Simulation summary

We ran MACE-MPA-0 (machine-learned potential) on Na2ScCrO4 in #10 (remark: without LO-TO splitting) and found that its top zone-centre optical mode is 541 cm^-1.

When MgRhCuGa in #216 is calculated with DFT-HSE06 (remark: without LO-TO splitting), the top zone-centre optical mode is 301 cm^-1.

We ran DFT-PBEsol on K2NaAuO in #123 (remark: without LO-TO splitting) and found that its top zone-centre optical mode is 403 cm^-1.

When NbMo2C2N in #38 is calculated with DFT-r2SCAN (remark: without LO-TO splitting), the top zone-centre optical mode is 631 cm^-1.